Calculated properties

BaMgAu2Ga (I-4m2) by PET-OMat-S (machine-learned potential) -> stiffness matrix element C44 21.88 GPa, Poisson's ratio (Voigt–Reuss–Hill average) 0.360, longitudinal sound velocity v_l (polycrystalline) 2.863 km/s, aggregate shear-wave velocity V_S 1.338 km/s, elastic-constant Debye temperature T_D 153.9 K
Hg3SSe2 (Cmc21) by Stillinger-Weber (force field) -> cell volume per atom 27 Å³ per atom
cesium cobalt scandium telluride CsCoScTe3 (Cmcm) by r2SCAN+rVV10 -> effective mass of electrons 1.60 m_e
PtPbSbO6 (P312) by r²SCAN -> electronic density of states near the Fermi level (within about 0.2 eV) 0.326 states/eV per atom